DFT results

Calculations on Gd2Ni7 (R-3m) with DFT (r2SCAN) yield a magnetic moment per formula unit of 12.52 μB. With r2SCAN+rVV10, we obtain for PdRuSbTe3 (P21) a magnetic moment per formula unit of 0.00 μB. With DFT (r2SCAN), we obtain for NbTiMn4 (F-43m) (remark: doubtful; another spin order may be lower) a magnetic moment per formula unit of 5.40 μB. Calculations on CoNiTi2O6 (R3) with PBEsol+U (remark: not the ground state) yield a magnetic moment per formula unit of 5.04 μB.